DFT results

* Ba₂AsCl (P6₃/mmc, hexagonal): r2SCAN+rVV10 shear modulus G 17.2 GPa, tensile modulus 43.4 GPa